Formula & Space group & Case & Theory & Result \\
\hline
ordered Sc₀.₅In₀.₅N & P3m1 & (0001) in-plane biaxial strain of +1.2% & HSE06 & calculated lowest direct bandgap 2.502 eV \\
RbS2 & I4/mmm & - & PBEsol & lowest zone-center optical phonon frequency (negative if imaginary) 111.1 cm-1 \\
PbMgGe2Cl14 & P-3 & - & vdW-DF-cx & calculated band-gap energy 1.62 eV \\
KNa₃FeO₅ & P-1 & - & r2SCAN+U & largest local moment 2.61 μ_B; μ_0M_s 0.00 T; ferromagnetic stabilization energy relative to the lowest competing magnetic order -23 meV per magnetic atom \\